Calculated properties

Q: What does rev-vdW-DF2 give for monoclinic B$_{2}$NAs in C2?
A: The unit cell volume is 461.0 Å³ and the number of atoms in the cell is 32.

Q: What does WC give for LaO2 in Fm-3m?
A: The cell volume is 185.4 Å³ and the number of atoms in the cell is 12.

Q: What does r2SCAN meta-GGA give for cubic Na$_{2}$LiHg in F$\bar{4}$3m?
A: The unit cell volume is 383.2 Å³ and the number of formula units Z is 4.

Task: estimate the DFT (PBEsol) result for tetragonal RuMo$_{5}$Al$_{2}$ in P$\bar{4}$m2.
Answer: unit cell volume 117.5 Å³ and number of atoms in the cell 8

Q: What does r2SCAN meta-GGA give for ScZr in Pm-3m?
A: The unit cell volume (Z = 1) is 47.22 Å³.

Q: What does BLYP give for rhombohedral Zr$_{2}$PdN in R3m?
A: The unit cell volume (hexagonal axes) is 198.1 Å³ and the number of atoms in the cell is 12.

Q: What does PET-OMat-S (machine-learned potential) give for orthorhombic FeCo$_{3}$Ni$_{4}$ in Immm?
A: The volume of the conventional unit cell (16 atoms) is 174.4 Å³.

Task: estimate the r2SCAN meta-GGA result for cubic Th$_{2}$Np$_{2}$N$_{7}$ in Fd$\bar{3}$m.
Answer: unit cell volume 1280 Å³ and number of atoms in the cell 88

Q: What does PBE+U give for elpasolite Rb$_{2}$NaFeF$_{6}$?
A: The unit cell volume (Z = 4) is 639.2 Å³.

Task: estimate the SevenNet-0 (machine-learned potential) result for Li2YbGdF8 in I-4.
Answer: conventional cell volume 298.4 Å³ and number of atoms in the cell 24

Q: What does GFN1-xTB (tight binding) give for monoclinic ordered Ga$_{0.25}$Al$_{0.75}$As in Cc?
A: The unit-cell volume is 711.7 Å³, the number of atoms in the cell is 32 and the volume per atom is 22.24 Å³.

Q: What does BEEF-vdW give for Mg2Ag3Ga in P2/m?
A: The cell volume V (12 atoms) is 225.8 Å³ and the volume per atom is 18.82 Å³.